{"compound": "Sn3RuLa4", "space_group": "Pmm2", "method": "r2SCAN", "formation energy from the elements [eV atom⁻¹]": -0.73}
{"compound": "GaAlPtNiZr8", "space_group": "P422", "system": "superlattice with 1/1 periodicity", "method": "r2SCAN", "crystallographic density Dx [g/cc]": 7.463, "mean NN distance [Å]": 2.756, "lattice parameter a [Å]": 6.707, "lattice parameter c [Å]": 5.344}
{"compound": "RhTa4", "space_group": "I4/m", "system": "biaxially strained by +3% in the (001) plane", "method": "PBEsol", "computed band gap [eV]": 0.00}
{"compound": "CoYGe2", "space_group": "Cmcm", "method": "r2SCAN", "resistivity × MFP, worst axis [×10⁻¹⁶ Ω m²]": 38.9}